DFT results

r2SCAN+rVV10 run on SrCaMgSbP (Cmc2₁), at a temperature of 600 K finished: lattice thermal conductivity κL = 1.6 W m⁻¹ K⁻¹, isotopically pure lattice thermal conductivity = 1.6 W m⁻¹ K⁻¹, lattice thermal conductivity at a grain size of 100 nm = 1.2 W m⁻¹ K⁻¹, thermal diffusivity α (lattice only) = 1.1 mm²/s, CV per unit volume = 1.44 MJ/(m³ K), heat-capacity-weighted anharmonic phonon linewidth as a percentage of frequency = 3.0
HSE06 run on LiPbInO₄ (Imma) finished: calculated energy gap = 2.59 eV